Computed values

Calculations on FeCo2Pt8 (space group C2/m) with r2SCAN meta-GGA yield a total magnetic moment per atom of 0.93 μ_B/atom.
Calculations on Mg14GaBi (space group P-6m2) with r2SCAN meta-GGA yield a Ga 4s projected DOS at the Fermi level (states/eV per Ga atom) of 0.065, a Ga 4p projected DOS at the Fermi level (states/eV per Ga atom) of 0.52, a Bi 6s projected DOS at the Fermi level (states/eV per Bi atom) of 0.011 and a Bi 6p projected DOS at the Fermi level (states/eV per Bi atom) of 0.30.
With PBEsol + spin-orbit coupling, we obtain for half-Heusler MgAuSn a ħω_p of 6.3 eV, a vF,rms of 0.98 ×10⁶ m/s, a logarithmic moment ωln of the Eliashberg function of 12 meV, a λ-weighted rms phonon frequency √⟨ω²⟩ of 16 meV, an electron-phonon coupling constant λ times mean square phonon energy of 79 meV² and a λ-weighted median phonon energy of 15 meV.
With r2SCAN meta-GGA, we obtain for ScMg4Zr2 (space group I4/mmm) a Sc-site Vzz of 0.92 ×10²¹ V/m², a η of the EFG at Sc of 0.01, a Sc quadrupolar coupling constant CQ (absolute value) of 4.90 MHz, a highest nuclear quadrupole resonance frequency of scandium of 1.05 MHz, a Zr-site Vzz of 0.77 ×10²¹ V/m² and a η of the EFG at Zr of 0.03.
With r2SCAN meta-GGA, we obtain for Cu2ZnSnS4 (space group I-42m) a thermal expansion coefficient along the a axis at 300 K of 8.7 ×10⁻⁶ K⁻¹, a linear thermal expansion coefficient αb at 300 K of 8.7 ×10⁻⁶ K⁻¹ and an αc(300 K) of 11.6 ×10⁻⁶ K⁻¹.
Calculations on MoNi (space group P21/m) with r2SCAN meta-GGA yield a λ_dip (reflectance) of 470 nm and a reflectance at the dip of 60 %.
With r2SCAN+rVV10, we obtain for ordered Ba0.5Sr0.5LaSe2 (space group P2/m) an average Bader volume of Ba of 27.1 Å³, an average Bader volume of Sr of 20.0 Å³, an average Bader volume of La of 23.8 Å³ and an average Bader volume of Se of 36.8 Å³.
Calculations on a NaBr(100)/NbRuSb(110) junction with r2SCAN+rVV10 yield a W_sep of 0.532 J m-2, a shortest interfacial contact distance of 2.84 Å and an interfacial dipole shift of -1.76 eV.
Calculations on La2Pd4Zn3Ge (space group P-4m2) with r2SCAN meta-GGA (remark: elastically unstable) yield a stiffness matrix element C11 of 147 GPa, a stiffness matrix element C12 of 57.0 GPa, a stiffness matrix element C13 of 97.9 GPa, a stiffness matrix element C33 of 135 GPa, a stiffness matrix element C44 of 14.2 GPa and a stiffness matrix element C66 of -6.3 GPa.
With r2SCAN + spin-orbit coupling, we obtain for n-type carriers in ZnPSeS2 (space group C2/m) a Seebeck coefficient α for a doping density of 1e+18/cm³ at 600 K of -473 μV K⁻¹, a Seebeck coefficient α for a doping density of 1e+19/cm³ at 600 K of -285 μV K⁻¹, a Seebeck coefficient α for a doping density of 1e+20/cm³ at 600 K of -161 μV K⁻¹ and a Seebeck coefficient α for a doping density of 1e+21/cm³ at 600 K of -100 μV K⁻¹.
Calculations on BiInTa2O8 (space group P-1) with r2SCAN meta-GGA yield an indium 5p occupation number per atom of 0.7, an In 5p-band center vs. VBM (occupied states) of -3.68 eV, a tantalum 5d occupation number per atom of 2.3, a Ta 5d-band center vs. VBM (occupied states) of -3.95 eV, an oxygen 2p occupation number per atom of 4.9 and an O 2p-band center vs. VBM (occupied states) of -2.61 eV.
Calculations on the Rh7Al3(110) surface (space group C2/m) (7.8 Å thick film) with r2SCAN meta-GGA yield a calculated band gap Eg of 0.00 eV.
With r2SCAN meta-GGA, we obtain for ScAgSn2 (space group P4/mmm) (remark: doubtful) an avg. Fermi velocity vF of 6.102 10⁵ m/s.
Calculations on CrNbSe4 (space group P-6m2) with HSE06 hybrid DFT yield a calculated band gap Eg of 0.00 eV.
Calculations on CdAlSbSe (space group R3m) with HSE06 hybrid DFT yield a calculated band gap Eg of 1.24 eV.
With PET-OMat-S (machine-learned potential), we obtain for AgAuSn8 (space group C222) (+2% biaxial strain in the (100) plane, other dimensions held) a lowest optical phonon frequency at Γ (imaginary shown as negative) of 25.10 cm^-1.